Cs2AcNp2O7 in P2_1 by r2SCAN+U → average QTAIM charge of Cs 0.84 e, average QTAIM charge of Ac 2.29 e, average QTAIM charge of Np 2.55 e, average QTAIM charge of O -1.29 e
Cs2YNpSe4 in P2/m by r2SCAN+rVV10 → average QTAIM charge of Cs 0.77 e, average QTAIM charge of Y 1.98 e, average QTAIM charge of Np 1.81 e, average QTAIM charge of Se -1.33 e
ordered BaMg0.5Zn1.5Sn2 in P-4m2 by DFT (r2SCAN) → average QTAIM charge of Ba 1.25 e, average QTAIM charge of Mg 1.48 e, average QTAIM charge of Zn -0.11 e, average QTAIM charge of Sn -0.91 e
LiNpSb2O8 in Cmmm by r2SCAN+U → average QTAIM charge of Li 0.92 e, average QTAIM charge of Np 2.77 e, average QTAIM charge of Sb 3.05 e, average QTAIM charge of O -1.22 e
Ta5W4Zn in P4/mmm by DFT (r2SCAN) → average QTAIM charge of Ta 0.72 e, average QTAIM charge of W -0.73 e, average QTAIM charge of Zn -0.67 e
SnH2I2 in C2/m by r2SCAN+rVV10 → average QTAIM charge of Sn 0.93 e, average QTAIM charge of H -0.01 e, average QTAIM charge of I -0.46 e
Tl2Ni(CN)4 in P2_1/c by DFT (r2SCAN) → average QTAIM charge of Tl 0.82 e, average QTAIM charge of Ni 0.72 e, average QTAIM charge of C 0.84 e, average QTAIM charge of N -1.44 e
Ti5Mo4Pd in P4/mmm by DFT (r2SCAN) → average QTAIM charge of Ti 1.14 e, average QTAIM charge of Mo -1.09 e, average QTAIM charge of Pd -1.33 e